## NaNb₃O₁₈SrTe₃ [P3̄m1, no. 164]
r2SCAN results
volume per atom: 13.5 Å3/atom